First-principles data

## C₂HfZr₂ [C2/c, No. 15]
r²SCAN results
magnetic moment per atom: 0.00 μB per atom